Computed values

| crystal | symmetry | functional | result |
|---|---|---|---|
| Ca4Pd3Ag | Pmm2, No. 25 | r²SCAN | mean Bader basin volume V_Bader of Ca 15.0 Å³; mean Bader basin volume V_Bader of Pd 33.2 Å³; mean Bader basin volume V_Bader of Ag 32.8 Å³ |
| Hf2TiZn5 | I4/mmm, No. 139 | r²SCAN | mean Bader basin volume V_Bader of Hf 16.5 Å³; mean Bader basin volume V_Bader of Ti 11.6 Å³; mean Bader basin volume V_Bader of Zn 16.7 Å³ |